Simulation summary

permingeatite (Cu$_3$SbSe$_4$)
functional: derived from ABINIT (r2SCAN) and from the RPA on formation and cohesion (on r2SCAN's orbitals)
excess of the RPA's formation energy over the functional's: 0.012 eV per atom